At the DFT (r2SCAN) level, ordered CaPd2Ga1.5Al0.5 (space group #115) shows an electron occupation of the 4d subshell per palladium atom of 9.3, an occupied Pd 4d band center relative to the Fermi level of -3.63 eV, an electron occupation of the 4s subshell per gallium atom of 1.3, an occupied Ga 4s band center relative to the Fermi level of -6.61 eV, an electron occupation of the 4p subshell per gallium atom of 2.3 and an occupied Ga 4p band center relative to the Fermi level of -2.92 eV.
According to r2SCAN+U, K2Co3AcF12 (space group #148) has an electron occupation of the 5f subshell per actinium atom of 0.4, an occupied Ac 5f band center relative to the Fermi level of -4.01 eV, an electron occupation of the 2p subshell per fluorine atom of 5.7 and an occupied F 2p band center relative to the Fermi level of -3.79 eV.
At the DFT (r2SCAN) level, Pd4CuIn (space group #12) shows an electron occupation of the 4d subshell per palladium atom of 9.4, an occupied Pd 4d band center relative to the Fermi level of -2.59 eV, an electron occupation of the 3d subshell per copper atom of 9.8, an occupied Cu 3d band center relative to the Fermi level of -2.29 eV, an electron occupation of the 5s subshell per indium atom of 1.1 and an occupied In 5s band center relative to the Fermi level of -6.52 eV.
According to r2SCAN+rVV10, Cs2LaNdSe4 (space group #10) has an electron occupation of the 5p subshell per cesium atom of 6.0, a band center ε_5p − E_VBM of occupied Cs states of -7.94 eV, an electron occupation of the 5d subshell per lanthanum atom of 1.7, an electron occupation of the 4f subshell per lanthanum atom of 0.2, a band center ε_4f − E_VBM of occupied La states of -0.64 eV and an electron occupation of the 5d subshell per neodymium atom of 1.8.